Computed values

PbTl2S2 (space group R-3m, #166), temperature: 300 | Boltzmann equation in PET-MAD, on a structure that the potential relaxed and DFT didn't | MLIP-BTE average phonon linewidth normalized by frequency at 300 K 9.10 %